Simulation summary

According to HSE06 hybrid DFT, GeSi7 (R3m) has a least vertical distance from the electrons' band to the next, near its edge, in HSE06, up to 5 eV of 0.13 eV.
According to HSE06 hybrid DFT, La2CrO6 (lanthanum chromium oxide) (C2/c) has a least vertical distance from the electrons' band to the next, near its edge, in HSE06, up to 5 eV of 0.00 eV.